At the PBEsol level, Co10Rh5Ni (Pm, monoclinic) (remark: another spin order may be lower) shows a total magnetic moment of 20.57 μB/formula unit. At the r2SCAN level, K2AuH4 (I4/mmm, tetragonal) shows a total magnetic moment per formula unit of 0.00 μB.